Ca₂Rh in No. 139 / DFT (r2SCAN) / unit-cell volume 161.8 Å³ / number of atoms in the cell 6
beryllium in No. 194 / MACE-MPA-0 (machine-learned potential) / volume of the unit cell (2 atoms) 15.52 Å³
Li₂TaNbO₆ in No. 146 / PET-OMat-S+D3(BJ) (machine-learned potential) / volume of the unit cell (hexagonal axes) 318.8 Å³ / number of formula units Z 3
rubidium hexafluorobromate in No. 166 / PET-OMat-S (machine-learned potential) / unit cell volume (hexagonal axes) 429.6 Å³ / number of atoms in the cell 24 / volume per atom 17.90 Å³
In2Al3P2As3 in Imm2 / revTPSS / volume of the unit cell (20 atoms) 479.8 Å³
ScHf₂Ti₅N₈ in No. 139 / DFT (r2SCAN) / cell volume V (32 atoms) 329.6 Å³
K₂NiRh₂O₆ in No. 12 / r2SCAN+U / cell volume V 292.2 Å³ / number of formula units Z 2 / volume per atom 13.28 Å³
Cd₄O₃F in No. 31 / DFT (r2SCAN) / cell volume (Z = 2) 273.8 Å³
Pb₄MgSe₅ in No. 79 / r2SCAN+rVV10 / volume of the conventional unit cell (20 atoms) 550.6 Å³
Ga₅N₂PBi₂ in No. 160 / DFT-PBEsol / cell volume V (hexagonal axes, 30 atoms) 571.5 Å³
La₂Yb₂Sb₃ in No. 82 / DFT (r2SCAN) / cell volume V 871.1 Å³ / number of atoms in the cell 28
HfNiCuIn in No. 216 / BLYP / cell volume V (Z = 4) 262.7 Å³
MgCoGe in No. 129 / hybrid DFT (HSE06) / unit-cell volume 90.94 Å³ / number of formula units Z 2 / volume per atom 15.16 Å³
NaCoSeS in R3m / DFT (r2SCAN) / cell volume V (hexagonal axes, 12 atoms) 211.7 Å³ / volume per atom 17.64 Å³
In₂Ga₃N₅ in No. 5 / DFT-PBE / volume of the conventional unit cell 266.6 Å³ / number of formula units Z 2 / volume per atom 13.33 Å³
InAlSO₂ in No. 1 / r2SCAN+D3(BJ) / cell volume (Z = 2) 161.6 Å³
Ca₃V₁₀O₂₅ in No. 1 / r2SCAN+U / unit-cell volume 960.6 Å³ / number of atoms in the cell 76
cubic sodium thioantimonate / rev-vdW-DF2 / conventional cell volume 368.0 Å³ / number of formula units Z 2
KFeCl₃ in No. 62 / PET-OMat-S (machine-learned potential) / unit cell volume (Z = 4) 487.8 Å³
stannous fluoride in No. 225 / SevenNet-l3i5 (machine-learned potential) / conventional cell volume (Z = 4) 204.6 Å³ / volume per atom 17.05 Å³
KPtO₂ in No. 10 / DFT (r2SCAN) / cell volume 114.6 Å³ / number of formula units Z 2
Nb₂CS MAX phase in No. 194 / DFT (r2SCAN) / conventional cell volume 110.5 Å³ / number of formula units Z 2
aluminum / LAK / cell volume V (4 atoms) 63.64 Å³
MnCo2Ga3 in P4/mmm / PET-OMat-S (machine-learned potential) / unit-cell volume 74.79 Å³ / number of atoms in the cell 6
BaAgF5 in P-1 / SevenNet-l3i5 (machine-learned potential) / cell volume V (Z = 2) 243.9 Å³
Na₂Ba₃HgPo₂Te₂ in No. 166 / r2SCAN+rVV10 / cell volume (hexagonal axes) 1127 Å³ / number of formula units Z 3
MoPt₂Al in No. 123 / DFT (LDA) / volume of the unit cell 57.20 Å³ / number of formula units Z 1
potassium tricyanomethanide in No. 59 / DFT (r2SCAN) / unit cell volume (Z = 2) 292.0 Å³
FeSc₂Te₂ in No. 122 / DFT (r2SCAN) / unit cell volume 438.2 Å³ / number of formula units Z 4
VZn2Ga in P4/mmm / r2SCAN+SOC / unit cell volume 54.74 Å³ / number of atoms in the cell 4
SrAuZn2Ge in I4mm / PET-OMat-S (machine-learned potential) / unit-cell volume (Z = 2) 212.5 Å³
Ta₅Cu in No. 12 / DFT (r2SCAN) / unit cell volume (Z = 2) 205.2 Å³